crystal & symmetry & case & theory & remark & result \\
\hline
LiZrPtGa & F-43m & - & PBEsol & - & lowest zone-center optical phonon frequency (negative if imaginary) 157.1 cm⁻¹; average electronic part of the relative permittivity 17.64; orientationally averaged refractive index in the long-wavelength limit 4.199; n$_{e}$ − n$_{o}$ 0.000 \\
monoclinic C$_{4}$H$_{14}$CdCl$_{4}$N$_{2}$ & P2$_{1}$/c & - & r2SCAN+rVV10 & - & average QTAIM charge of N -1.12 e; average QTAIM charge of H 0.23 e; average QTAIM charge of Cd 1.21 e; average QTAIM charge of C 0.15 e; average QTAIM charge of Cl -0.70 e \\
cubic Ag$_{3}$TaTe$_{4}$ & P$\bar{4}$3m & for T = 300 K & r2SCAN+rVV10 & - & lattice thermal conductivity 2.5 W/(m K); k$_{L}$ (no isotope scattering) 2.5 W/(m K); κ$_{lat}$ (grain size 100 nm) 1.2 W/(m K); lattice heat diffusivity 2.0 mm²/s; ρc_v 1.25 MJ/(m³ K); heat-capacity-weighted anharmonic linewidth-to-frequency ratio in percent 2.1 \\
monoclinic MgMn$_{2}$Si$_{4}$O$_{12}$ & C2 & - & r2SCAN+U and HSE06 & - & stiffness coefficient c$_{44}$ 71.1 GPa; stiffness coefficient c$_{55}$ 70.5 GPa; stiffness coefficient c$_{66}$ 77.0 GPa; stiffness coefficient c$_{15}$ 13.1 GPa; stiffness coefficient c$_{25}$ 4.8 GPa; stiffness coefficient c$_{35}$ -3.2 GPa \\
hexagonal close-packed Ta & - & - & spline MEAM (force field) & - & energy difference ΔE with respect to the Cccm phase 53.18 meV per atom \\
Pb2Sn2HgS5 & Cm & +0.75% biaxial strain in the (010) plane & MACE-MPA-0 (machine-learned potential) & - & lowest zone-center optical phonon frequency (negative if imaginary) 24.73 cm⁻¹ \\
(001)-oriented monoclinic ScVO$_{2}$(SeO$_{3}$)$_{2}$ surface & P2$_{1}$/c & top layer O$_{2}$Se, then O, from the bulk band edges & r2SCAN & - & surface electron affinity χ 4.42 eV \\
(110)-oriented cubic RhInSb surface & F$\bar{4}$3m & - & r2SCAN & on (110), O next to In and Rh, H to Rh & r2SCAN dissociative adsorption energy of H$_{2}$O (adjacent fragments) -0.36 eV \\
(10$\bar{1}$0)-oriented trigonal K$_{2}$Pb$_{2}$Ge$_{2}$O$_{7}$ surface & P$\bar{3}$ & 10.0-Å-thick slab & r2SCAN & - & surface formation energy 0.67 J/m2 \\
Co4Si & I4/m & (101) surface, ending in Si over Co and, on the other side, ending in Co over Co, Co and Co & r2SCAN & - & average surface energy 2.37 J/m2; mean direction-averaged surface stress (tensile positive) 1.9 N/m \\
rock-salt TiC & Fm-3m & +2% uniaxial strain along [111], other dimensions held & PBEsol & - & calculated VBM–CBM gap 0.00 eV \\
Ti3Zn3O & Fd-3m & - & r2SCAN & - & λ$_{ep}$ 0.58; percentage of the electron-phonon coupling constant λ from the three lowest branches 3 %; superconducting transition temperature 3.3 K; anisotropic superconducting transition temperature 3.9 K; T$_{c}$^McMillan 3.7 K; Tc (Allen-Dynes) 3.8 K \\